With r2SCAN+rVV10, we obtain for RbGdTe4 (P4/nbm) a highest phonon frequency ω_max of 181 1/cm, a first moment of the normalized phonon density of states of 92 1/cm, a Θ_D from the first moment of the phonon DOS of 177 K, a max. phononic bandgap width of 34 1/cm, a phonon zero-point energy E_ZP of 17.1 meV/atom and a c_v at 298 K of 0.195 J/(g K).
Calculations on RbGdTe2O8 (C2/c) with r²SCAN yield an electron density-of-states effective mass of 0.52 m0, a N_c at room temperature of 9.5e+18 per cm³, a splitting between the lowest CB and the next like-spin CB of 1.11 eV, an effective mass of holes of 6.8 m0, a density-of-states mass m_d* for holes of 9.8 m0 and an effective DOS N_v (T = 300 K) of 7.7e+20 per cm³.
Calculations on CuAuTe4 (P2/c) with r2SCAN+rVV10 yield a density of states at the Fermi level of 0.073 per eV per atom.
Calculations on CaAgZn2Ga2 (P-3m1) with r²SCAN (remark: metallic, and in good metals electrons carry most of the heat) yield a Pugh ratio (K/G) of 1.85, a v_l of 4.22 km/s, a transverse elastic wave velocity v_t of 2.36 km/s, a Debye-averaged speed of sound of 2.63 km/s, a Debye temperature of 294 K and a minimum lattice contribution to the thermal conductivity of 0.70 W m-1 K-1.
Calculations on the (12-1) surface of RaSn2O5 (P-1) with r²SCAN (remark: about 0.9 eV more on a face of like energy) yield a surface ionization potential (semilocal DFT) of 5.82 eV and a surface electron affinity (semilocal DFT) of 2.83 eV.
Calculations on K2As2P (Fmmm) with r2SCAN+rVV10 yield an elastic constant C11 of 26.1 GPa, an elastic constant C12 of 16.0 GPa, an elastic constant C13 of 7.5 GPa, an elastic constant C22 of 42.2 GPa, an elastic constant C23 of 12.0 GPa and an elastic constant C33 of 33.9 GPa.
With r2SCAN+rVV10 with HSE06 band edges, we obtain for Y on the Mg site in YMgAlSe4 (Imma) (remark: Its formation energy is below zero at every Fermi level, so either the crystal takes up this defect in bulk, or a competing phase that would limit it isn't listed) a (0/+) level relative to the valence band maximum of 1.37 eV and a (0/+) level's depth below the conduction band minimum of 0.02 eV.
Calculations on Li2FeF5 (C2/c) with r2SCAN+U yield a highest phonon frequency ω_max of 652 1/cm, a highest LO phonon frequency at Γ of 652 1/cm, a first moment of the normalized phonon density of states of 303 1/cm, a Θ_D from the first moment of the phonon DOS of 581 K, a max. phononic bandgap width of 0 1/cm and a phonon zero-point energy E_ZP of 56.3 meV/atom.
With r2SCAN+rVV10, we obtain for Ag3TeS3Br (R3m) a V_zz(Ag) of 5.07 ×10²¹ V/m², a η_Q(Ag) of 0.65, a V_zz(Te) of -32.9 ×10²¹ V/m², a η_Q(Te) of 0.00, a V_zz(S) of 18.3 ×10²¹ V/m² and a η_Q(S) of 0.52.
Calculations on CaLaCoRuO6 (P21) (double counting: following, kelvin: 600) with PBEsol+DMFT at 600 K, paramagnetic yield a DMFT band gap in the paramagnetic phase of 1.3 eV, a largest long-lived local moment along one axis in paramagnetic DMFT of 2.78 Bohr magnetons and a largest instantaneous local magnetic moment along one axis from DMFT of 2.82 Bohr magnetons.
With r²SCAN, we obtain for the (131) surface of Hf2Ta6MoSn3 (Cccm) a γ_surf of 2.00 J/m².
Calculations on KInSnCl4 (I4mm) with HSE yield a calculated smallest valence-to-conduction band separation at the same k-point of 2.14 eV, a calculated band gap with SOC of 1.95 eV and a calculated minimum direct band gap with spin-orbit coupling of 1.95 eV.
Calculations on InV(PO4)2 (C2/m) with r2SCAN+U yield an effective mass of conduction electrons along a direction inclined 4° to the reciprocal lattice vector a* of 39 m0.
With WC, we obtain for PbVS3 (Cmc21) (on the lattice of BaVS3) a density of states within about 0.2 eV of the Fermi energy of 0.441 states/eV per atom, a spin polarization near the Fermi level of 69.67 % and a largest on-site spin moment of 0.702 Bohr magnetons.
Calculations on V2In (I4/mmm) with PET-MAD-S 1.6 (machine-learned potential) yield a lowest zone-center optical phonon frequency (negative if imaginary) of 173.4 1/cm.
Calculations on PrFeCo4 (P-6m2) with r²SCAN yield a formation energy from the elements of -0.01 eV atom⁻¹.